DFT results

1. HfSe (hafnium selenide) (space group P63/mmc): HISS unit-cell volume (Z = 2) 75.71 Å³
2. GeV2S4Se2 (space group P-3m1): rVV10 unit-cell volume (Z = 1) 178.2 Å³
3. rhombohedral potassium niobate (space group R3m): PBEsol unit-cell volume (hexagonal axes) 192.5 Å³, number of atoms in the cell 15, volume per atom 12.83 Å³
4. CoPdCu2N (cobalt palladium copper nitride) (space group P4/mmm): SCAN+rVV10 unit-cell volume (Z = 1) 55.06 Å³